DFT results

At the PBEsol+DMFT level, Sc₄Ir₂CoNi intermetallic (space group C2/m, No. 12) shows an electronic heat capacity coefficient γ of 15.792 mJ/(mol K²).
At the DFT-r2SCAN level, the NiGa₅ intermetallic shows a volume change on forming from the elements of -11.3 %, a heat of formation of -88.8 kJ/mol and an energy above competing phases of 14.4 kJ/mol.
At the r2SCAN+rVV10 level, the scandium chloride Sc₅Cl₈ (space group C2/m, No. 12) shows an energy above hull of 4 meV/atom, a cohesive energy of 4.56 eV/atom, a states at Fermi level of 0.22 per eV per atom, an unenhanced Sommerfeld coefficient of 6.9 mJ/(mol K²) and a density of 2.78 g/cm³.
At the DFT-r2SCAN level, NbCoRh (space group Cmcm) shows an energy above hull of 75 meV/atom, a cohesive energy of 5.77 eV/atom, a states at Fermi level of 0.78 per eV per atom, an unenhanced Sommerfeld coefficient of 5.55 mJ/(mol K²) and a density of 10.13 g/cm³.
At the r2SCAN, quasi-harmonic to first order, at constant pressure, with the electrons' part, if any level, the indium aluminum oxide InAlO₃ (space group P6₃/mmc, No. 194) shows a heat capacity at constant pressure at 300 K by r2SCAN of 91.0 J/(mol K).
At the PBEsol+DMFT level, CoNiRu₆ intermetallic (space group Cmmm, No. 65) shows an electronic heat capacity coefficient γ of 100.48 mJ/(mol K²).
According to r2SCAN+rVV10, a-Si–Mg–O–N (26.1 at.% Si, 17.4 at.% Mg, 30.5 at.% O and 26 at.% N) (remark: a learned potential made the glass) has a vibrational entropy at 300 K of 1.58 k_B per atom and a zero-point energy of 96.8 meV/atom.
According to PBEsol+DMFT, TiCo₂Al₂ intermetallic (space group I4/mmm, No. 139) (under an applied pressure of 6 GPa) has an electronic heat capacity coefficient γ of 31.045 mJ/(mol K²).